When tetragonal Cs$_{2}$HgSiTe$_{4}$ (space group I$\bar{4}$2m) is calculated with r2SCAN+rVV10, the density is 5.56 g/cm³, the energy above competing phases is 6 meV/atom and the cohesive energy is 2.82 eV/atom.
When orthorhombic Ti$_{13}$Si$_{3}$ (space group Pmm2) is calculated with r2SCAN, the density is 4.59 g/cm³.
We ran r2SCAN on Ti2Ge3Si (space group C2221) and found that its density is 6.16 g/cm³, its energy above competing phases is 77 meV/atom, its cohesive energy is 4.69 eV/atom and its states at Fermi level is 0.35 per eV per atom.
We ran r2SCAN+D4 on Zr3Te4 (space group P-3m1) and found that its density is 6.94 g/cm³, its energy above competing phases is 95 meV/atom and its states at Fermi level is 0.66 per eV per atom.
When triclinic Ga$_{2}$SiO$_{5}$ (space group P$\bar{1}$) is calculated with r2SCAN, the density is 5.12 g/cm³, the energy above competing phases is 25 meV/atom and the cohesive energy is 5.48 eV/atom.
When trigonal AlSi$_{2}$S (space group P$\bar{3}$m1) is calculated with r2SCAN+D4, the density is 2.26 g/cm³ and the energy above competing phases is 25 meV/atom.
When orthorhombic tungsten digermanide (WGe$_{2}$) (space group Pnma) is calculated with r2SCAN, the density is 11.57 g/cm³, the energy above competing phases is 71 meV/atom, the cohesive energy is 5.17 eV/atom and the states at Fermi level is 0.11 per eV per atom. In experiments on WGe2 (MoSi2 type, I4/mmm), the density is 12.1 g/cm³ (X-ray density, Ge-rich limit of homogeneity range, X-ray powder diffraction).
When a-GeTeSe (atomic ratio Ge:Te:Se = 25:12:63) is calculated with r2SCAN+rVV10 (remark: a learned potential made the glass), the density is 4.375 g/cm³, the Young's modulus is 14.720 GPa, the mean coordination is 2.513, the mean bond length is 2.418 Å and the formation energy is -0.134 eV/atom.
When a-In$_{20.6}$Sn$_{13.6}$Ge$_{2.6}$O$_{63.2}$ is calculated with r2SCAN+rVV10 (remark: a learned potential made the glass), the density is 6.65 g/cm³.
When tetragonal CaNi$_{4}$P$_{2}$ (space group P4$_{2}$/mnm) is calculated with r2SCAN, the density is 6.28 g/cm³, the energy above competing phases is 17 meV/atom, the cohesive energy is 4.64 eV/atom and the states at Fermi level is 0.63 per eV per atom.
We ran PBEsol on cubic WAl (space group Pm$\bar{3}$m) and found that its density is 11.71 g/cm³, its mean distance to the nearest neighbour is 2.688 Å, its lattice constant a is 3.104 Å and its shortest distance from W to another atom is 2.688 Å.
When a-GeAsSe (atomic ratio Ge:As:Se = 5:23:72) is calculated with r2SCAN+rVV10 (remark: a learned potential made the glass), the density is 4.330 g/cm³, the Young's modulus is 14.526 GPa, the mean coordination is 2.333, the mean bond length is 2.403 Å and the formation energy is -0.034 eV/atom.